Simulation summary

| crystal | symmetry | functional | result |
|---|---|---|---|
| BaAgB3S6 | Cc | r²SCAN | B–S nearest-neighbor distance 1.78 Å; Ag–S nearest-neighbor distance 2.53 Å; Ba–S nearest-neighbor distance 3.18 Å |
| tetragonal UPu4O10 | No. 87 | r²SCAN | U–O nearest-neighbor distance 2.31 Å; Pu–O nearest-neighbor distance 2.33 Å |